{"compound": "RbAuCl2", "space_group": "#194", "method": "r²SCAN+rVV10", "formation energy per atom [eV per atom]": -1.2}